Within HSE06, CaAl₂O₄ (010) (space group P2₁/m, no. 11) (9.4 Å film) is found to have a CBM depth below vacuum of 1.02 eV.

Within HSE06@PBE, the (010) surface of SiGe (space group Cm) (7.9 Å film, hydrogen-capped) is found to have a CBM depth below vacuum of 3.10 eV.

Within SOGGA, Cd₃SeTe₂ (010) (space group Cc, no. 9) (13.5 Å film) is found to have a CBM depth below vacuum of 4.20 eV.

SrAgP (101̄1) (space group P6₃/mmc, no. 194) (outermost layer half a plane of Sr, subsurface Ag, from the bulk band edges) was studied in HSE06, where its CBM depth below vacuum equals 1.52 eV.

Within r2SCAN+U, CaLaFeSbO₆ (100) (space group P1, no. 1) (outermost layer O, subsurface O, O and CaLaFeSb, from the bulk band edges) is found to have a CBM depth below vacuum of 2.34 eV.

AgCuHgSiS₄ (112) (space group I4̄, no. 82) (outermost layer half a plane of S, subsurface 2 S, from the bulk band edges) was studied in r2SCAN, where its CBM depth below vacuum equals 4.97 eV.

YP₃O₉ (001) (space group P2₁/m, no. 11) (outermost layer YO, subsurface O and P, from the bulk band edges) was studied in r2SCAN, where its CBM depth below vacuum equals 0.33 eV.

The (201) surface of HfGe2F8 (space group C2/m) (ending in Ge over 2 F and F, from the bulk band edges) was studied in HSE06, where its CBM depth below vacuum equals 1.75 eV.

The (001) surface of C24H22Na2O12P4 (space group P-1) (ending in Na over O, from the bulk band edges) was studied in HSE06, where its CBM depth below vacuum equals 1.71 eV.

A free-standing 2D crystal of ordered Sn₀.₅Ge₀.₅Se₀.₆₂₅Te₀.₃₇₅ (space group Pm, no. 6) (1 layer) was studied in rev-vdW-DF2 (remark: doubtful), where its CBM depth below vacuum equals 3.87 eV.

Within PBEsol, K₂PtSb₂ (100) (space group Cmcm, no. 63) (13.8 Å film) is found to have a CBM depth below vacuum of 2.54 eV.

A free-standing 2D crystal of TiSn₂S₆ (space group R3̄, no. 148) (1 layer) was studied in MVS, where its CBM depth below vacuum equals 6.34 eV.

ordered Sn₀.₅Ge₀.₅Te (100) (space group Fdd2, no. 43) (19.4 Å film) was studied in OFR2, where its CBM depth below vacuum equals 4.15 eV.

The (100) surface of Ag2CdSiTe4 (space group I-42m) (9.4 Å film) was studied in MS-PBEl, where its CBM depth below vacuum equals 4.53 eV.

La₃AlTiS₇ (112̄0) (space group P6₃, no. 173) (outermost layer La, subsurface LaS₂, from the bulk band edges) was studied in r2SCAN, where its CBM depth below vacuum equals 2.50 eV.

Within HSE06, YAg₃P₂S₈ (001) (space group C2/c, no. 15) (outermost layer P, subsurface 2 S and S, from the bulk band edges) is found to have a CBM depth below vacuum of 3.00 eV.

CsNaPo (100) (space group P4/nmm, no. 129) (10.7 Å film) was studied in PBEsol, where its CBM depth below vacuum equals 2.16 eV.

Within r2SCAN+rVV10, Bi₂OS₂ (401̄) (space group C2/m, no. 12) (outermost layer half a plane of Bi, subsurface S (out of OS), O (out of OS), half a plane of Bi and S, from the bulk band edges) is found to have a CBM depth below vacuum of 3.35 eV.

A free-standing 2D crystal of TaS₂H (space group R3m, no. 160) (1 layer) was studied in SCAN, where its CBM depth below vacuum equals 4.06 eV.

Within r2SCAN, α-KGdW₂O₈ (110) (outermost layer 3 O, subsurface W₂O₂, from the bulk band edges) is found to have a CBM depth below vacuum of 2.79 eV.

Zr₂N₂O (100) (space group I4/mmm, no. 139) (6.0 Å film) was studied in LDA, where its CBM depth below vacuum equals 2.72 eV.

The (0001) surface of ilmenite AgSbO3 (space group R-3) (ending in Ag over 3 O, from the bulk band edges) was studied in HSE06, where its CBM depth below vacuum equals 4.53 eV.

LuBiO₄ (010) (space group C2/c, no. 15) (5.5 Å film) was studied in r2SCAN, where its CBM depth below vacuum equals 5.81 eV.

Within HSE06, In₂Te₃ (010) (space group Imm2, no. 44) (outermost layer In, subsurface Te, from the bulk band edges) is found to have a CBM depth below vacuum of 4.52 eV.